Calculated properties

According to r2SCAN + spin-orbit coupling, p-type carriers in monoclinic MoTmO4Cl in C2/m, no. 12 has a maximum S²σ/τ at 300 K of 27 ×10¹⁰ W/(m K² s), a maximum S²σ/τ at 600 K of 36 ×10¹⁰ W/(m K² s) and a maximum S²σ/τ at 900 K of 41 ×10¹⁰ W/(m K² s).
At the HSE06 + spin-orbit coupling level, p-type carriers in hexagonal Ta2SrBa3O9 in P63/mmc, no. 194 shows a maximum S²σ/τ at 300 K of 6.2 ×10¹⁰ W/(m K² s), a maximum S²σ/τ at 600 K of 12 ×10¹⁰ W/(m K² s) and a maximum S²σ/τ at 900 K of 16 ×10¹⁰ W/(m K² s).
At the HSE06 + spin-orbit coupling level, p-type carriers in orthorhombic GeF2 in Pnma, no. 62 shows a maximum S²σ/τ at 300 K of 11 ×10¹⁰ W/(m K² s), a maximum S²σ/τ at 600 K of 26 ×10¹⁰ W/(m K² s) and a maximum S²σ/τ at 900 K of 36 ×10¹⁰ W/(m K² s).
At the r2SCAN + spin-orbit coupling level, mobile electrons in tetragonal PdLi2F6 in P42/mnm, no. 136 shows a maximum S²σ/τ at 300 K of 43 ×10¹⁰ W/(m K² s), a maximum S²σ/τ at 600 K of 46 ×10¹⁰ W/(m K² s) and a maximum S²σ/τ at 900 K of 41 ×10¹⁰ W/(m K² s).
According to r2SCAN + spin-orbit coupling, p-type carriers in monoclinic SnGe3S4 in Pm, no. 6 (remark: The undoped crystal's own electrons and holes change the coefficient by 10 μV/K or more up to 10¹⁸ per cm³ at 900 K, and the second set's often at heavier doping and lower temperature too. Those values hang on the gap, and on giving electrons and holes the same relaxation time. r2SCAN usually makes a gap too narrow. HSE06 gives these bands a gap of 1.45 eV) has a maximum S²σ/τ at 300 K of 14 ×10¹⁰ W/(m K² s), a maximum S²σ/τ at 600 K of 31 ×10¹⁰ W/(m K² s) and a maximum S²σ/τ at 900 K of 45 ×10¹⁰ W/(m K² s).
According to HSE06 + spin-orbit coupling, p-type carriers in cubic InAuHf in F-43m, no. 216 has a maximum S²σ/τ at 300 K of 9.2 ×10¹⁰ W/(m K² s), a maximum S²σ/τ at 600 K of 23 ×10¹⁰ W/(m K² s) and a maximum S²σ/τ at 900 K of 41 ×10¹⁰ W/(m K² s).
At the HSE06 + spin-orbit coupling level, electrons in ZnIn2Se3S in P1 shows a maximum S²σ/τ at 300 K of 1.6 ×10¹⁰ W/(m K² s), a maximum S²σ/τ at 600 K of 4.5 ×10¹⁰ W/(m K² s) and a maximum S²σ/τ at 900 K of 7.9 ×10¹⁰ W/(m K² s).
At the HSE06 + spin-orbit coupling level, p-type carriers in monoclinic Sn2Mg2AsP3 in C2, no. 5 shows a maximum S²σ/τ at 300 K of 13 ×10¹⁰ W/(m K² s), a maximum S²σ/τ at 600 K of 41 ×10¹⁰ W/(m K² s) and a maximum S²σ/τ at 900 K of 68 ×10¹⁰ W/(m K² s).
At the HSE06 + spin-orbit coupling level, p-type carriers in trigonal Zn2CaF6 in P-31m, no. 162 shows a maximum S²σ/τ at 300 K of 19 ×10¹⁰ W/(m K² s), a maximum S²σ/τ at 600 K of 23 ×10¹⁰ W/(m K² s) and a maximum S²σ/τ at 900 K of 21 ×10¹⁰ W/(m K² s).
At the r2SCAN + spin-orbit coupling level, mobile electrons in tetragonal SrHI in P4/nmm, no. 129 shows a (S²σ/τ)_max at T = 600 K subject to abs(S) ≥ 100 μV/K of 28 ×10¹⁰ W/(m K² s).
At the r2SCAN + spin-orbit coupling level, mobile electrons in orthorhombic Cu2GeS3 in Imm2, no. 44 (remark: The undoped crystal's own electrons and holes change the coefficient by 10 μV/K or more up to 10¹⁹ per cm³ at 300 K, up to 10²⁰ at 600 K and up to 10²⁰ at 900 K, and the second set's often at heavier doping and lower temperature too. Those values hang on the overlap, and on giving electrons and holes the same relaxation time. r2SCAN can close a real gap. HSE06 gives these bands a gap of 0.65 eV) shows a (S²σ/τ)_max at T = 600 K subject to abs(S) ≥ 100 μV/K of 23 ×10¹⁰ W/(m K² s).
According to r2SCAN + spin-orbit coupling, mobile electrons in orthorhombic Sn3PbTe4 in Cmmm, no. 65 (remark: The undoped crystal's own electrons and holes change the coefficient by 10 μV/K or more up to 10¹⁹ per cm³ at 300 K, up to 10¹⁹ at 600 K and up to 10²⁰ at 900 K, and the second set's often at heavier doping and lower temperature too. Those values, of which some even have their sign reversed, hang on the gap, and on giving electrons and holes the same relaxation time. r2SCAN usually makes a gap too narrow. HSE06 gives these bands a gap of 0.05 eV) has a (S²σ/τ)_max at T = 300 K subject to abs(S) ≥ 100 μV/K of 3.4 ×10¹⁰ W/(m K² s) and a (S²σ/τ)_max at T = 600 K subject to abs(S) ≥ 100 μV/K of 70 ×10¹⁰ W/(m K² s).
According to HSE06 + spin-orbit coupling, p-type carriers in monoclinic PbSe2O6 in P21/c, no. 14 has a maximum S²σ/τ at 300 K of 6.6 ×10¹⁰ W/(m K² s), a maximum S²σ/τ at 600 K of 14 ×10¹⁰ W/(m K² s) and a maximum S²σ/τ at 900 K of 18 ×10¹⁰ W/(m K² s).
According to r2SCAN + spin-orbit coupling, p-type carriers in monoclinic K3VO8C in Cm, no. 8 (remark: The holes are so heavy that they may hop rather than move in bands, which the calculation assumes) has a maximum S²σ/τ at 300 K of 2.6 ×10¹⁰ W/(m K² s), a maximum S²σ/τ at 600 K of 1.6 ×10¹⁰ W/(m K² s) and a maximum S²σ/τ at 900 K of 1.4 ×10¹⁰ W/(m K² s).
At the HSE06 + spin-orbit coupling level, mobile electrons in monoclinic W2LaRbO8 in C2/m, no. 12 (remark: The electrons are so heavy that they may hop rather than move in bands, which the calculation assumes) shows a maximum S²σ/τ at 300 K of 3.4 ×10¹⁰ W/(m K² s), a maximum S²σ/τ at 600 K of 2.8 ×10¹⁰ W/(m K² s) and a maximum S²σ/τ at 900 K of 3.3 ×10¹⁰ W/(m K² s).
According to HSE06 + spin-orbit coupling, p-type carriers in cubic antiperovskite Sr3SbN has a maximum S²σ/τ at 300 K of 4.1 ×10¹⁰ W/(m K² s), a maximum S²σ/τ at 600 K of 15 ×10¹⁰ W/(m K² s) and a maximum S²σ/τ at 900 K of 31 ×10¹⁰ W/(m K² s).
According to r2SCAN + spin-orbit coupling, p-type carriers in vacancy-ordered double perovskite ZrCs2Cl6 has a maximum S²σ/τ at 300 K of 25 ×10¹⁰ W/(m K² s), a maximum S²σ/τ at 600 K of 38 ×10¹⁰ W/(m K² s) and a maximum S²σ/τ at 900 K of 43 ×10¹⁰ W/(m K² s).
At the HSE06 + spin-orbit coupling level, electrons in Ba3CaSn2O6 in P-3m1 shows a (S²σ/τ)_max at T = 300 K subject to abs(S) ≥ 100 μV/K of 9.1 ×10¹⁰ W/(m K² s).
According to HSE, electrons in Li3DySb2 in P-3m1 has a (S²σ/τ)_max at T = 600 K subject to abs(S) ≥ 100 μV/K of 32 ×10¹⁰ W/(m K² s).
According to HSE06 + spin-orbit coupling, mobile electrons in orthorhombic Pt3ZnO6 in Cmmm, no. 65 has a maximum S²σ/τ at 300 K of 17 ×10¹⁰ W/(m K² s), a maximum S²σ/τ at 600 K of 39 ×10¹⁰ W/(m K² s) and a maximum S²σ/τ at 900 K of 54 ×10¹⁰ W/(m K² s).
According to r2SCAN + spin-orbit coupling, mobile electrons in monoclinic BaSb2B4O12 in C2/c, no. 15 has a maximum S²σ/τ at 600 K of 9.6 ×10¹⁰ W/(m K² s) and a maximum S²σ/τ at 900 K of 15 ×10¹⁰ W/(m K² s).
At the HSE06 + spin-orbit coupling level, mobile electrons in grossite (Al4CaO7) shows a maximum S²σ/τ at 300 K of 2.8 ×10¹⁰ W/(m K² s), a maximum S²σ/τ at 600 K of 7.7 ×10¹⁰ W/(m K² s) and a maximum S²σ/τ at 900 K of 14 ×10¹⁰ W/(m K² s).
According to r2SCAN + spin-orbit coupling, p-type carriers in rhombohedral BiLa3Te3 in R-3, no. 148 (remark: The undoped crystal's own electrons and holes change the coefficient by 10 μV/K or more up to 10¹⁹ per cm³ at 600 K and up to 10²⁰ at 900 K, and the second set's often at heavier doping and lower temperature too. Those values, of which some even have their sign reversed, hang on the gap, and on giving electrons and holes the same relaxation time. r2SCAN usually makes a gap too narrow. HSE06 gives these bands a gap of 0.49 eV) has a maximum S²σ/τ at 300 K of 6.4 ×10¹⁰ W/(m K² s), a maximum S²σ/τ at 600 K of 12 ×10¹⁰ W/(m K² s) and a maximum S²σ/τ at 900 K of 13 ×10¹⁰ W/(m K² s).
At the r2SCAN + spin-orbit coupling level, p-type carriers in β-V2O5 shows a maximum S²σ/τ at 300 K of 14 ×10¹⁰ W/(m K² s), a maximum S²σ/τ at 600 K of 23 ×10¹⁰ W/(m K² s) and a maximum S²σ/τ at 900 K of 26 ×10¹⁰ W/(m K² s).
At the HSE06 + spin-orbit coupling level, holes in MgGeSb2 in I-42d shows a (S²σ/τ)_max at T = 300 K subject to abs(S) ≥ 100 μV/K of 3.9 ×10¹⁰ W/(m K² s).
At the r2SCAN + spin-orbit coupling level, mobile electrons in skippenite (Bi2TeSe2) (remark: The undoped crystal's own electrons and holes change the coefficient by 10 μV/K or more up to 10¹⁸ per cm³ at 300 K, up to 10¹⁹ at 600 K and up to 10²⁰ at 900 K, and the second set's often at heavier doping and lower temperature too. Those values hang on the gap, and on giving electrons and holes the same relaxation time. r2SCAN usually makes a gap too narrow. HSE06 gives these bands a gap of 0.19 eV) shows a maximum S²σ/τ at 300 K of 2.0 ×10¹⁰ W/(m K² s), a maximum S²σ/τ at 600 K of 6.9 ×10¹⁰ W/(m K² s) and a maximum S²σ/τ at 900 K of 16 ×10¹⁰ W/(m K² s).
At the HSE06 + spin-orbit coupling level, electrons in BeSnSb2 in I-42d shows a (S²σ/τ)_max at T = 300 K subject to abs(S) ≥ 100 μV/K of 5.1 ×10¹⁰ W/(m K² s), a (S²σ/τ)_max at T = 600 K subject to abs(S) ≥ 100 μV/K of 17 ×10¹⁰ W/(m K² s) and a (S²σ/τ)_max at T = 900 K subject to abs(S) ≥ 100 μV/K of 52 ×10¹⁰ W/(m K² s).
According to HSE06 + spin-orbit coupling, electrons in ZrAsO4 in Cm has a maximum S²σ/τ at 300 K of 14 ×10¹⁰ W/(m K² s), a maximum S²σ/τ at 600 K of 28 ×10¹⁰ W/(m K² s) and a maximum S²σ/τ at 900 K of 32 ×10¹⁰ W/(m K² s).
At the r2SCAN + spin-orbit coupling level, mobile electrons in monoclinic CuAgO2 in C2/m, no. 12 (remark: The undoped crystal's own electrons and holes change the coefficient by 10 μV/K or more up to 10²⁰ per cm³ at 300 K, up to 10²¹ at 600 K and up to 10²¹ at 900 K, and the second set's often at heavier doping and lower temperature too. Those values hang on the overlap, and on giving electrons and holes the same relaxation time. r2SCAN can close a real gap. HSE06 gives these bands a gap of 0.83 eV) shows a maximum S²σ/τ at 300 K of 30 ×10¹⁰ W/(m K² s), a maximum S²σ/τ at 600 K of 40 ×10¹⁰ W/(m K² s) and a maximum S²σ/τ at 900 K of 30 ×10¹⁰ W/(m K² s).
According to HSE06 + spin-orbit coupling, p-type carriers in monoclinic Ca3Ge2P4 in P21/c, no. 14 has a (S²σ/τ)_max at T = 600 K subject to abs(S) ≥ 100 μV/K of 7.8 ×10¹⁰ W/(m K² s) and a (S²σ/τ)_max at T = 900 K subject to abs(S) ≥ 100 μV/K of 14 ×10¹⁰ W/(m K² s).
According to HSE06 + spin-orbit coupling, holes in Ga5As3S3 in Pmm2 has a maximum S²σ/τ at 300 K of 6.3 ×10¹⁰ W/(m K² s), a maximum S²σ/τ at 600 K of 12 ×10¹⁰ W/(m K² s) and a maximum S²σ/τ at 900 K of 18 ×10¹⁰ W/(m K² s).
According to HSE06 + spin-orbit coupling, p-type carriers in monoclinic W4Zn3MgO16 in P2, no. 3 has a maximum S²σ/τ at 300 K of 14 ×10¹⁰ W/(m K² s), a maximum S²σ/τ at 600 K of 21 ×10¹⁰ W/(m K² s) and a maximum S²σ/τ at 900 K of 23 ×10¹⁰ W/(m K² s).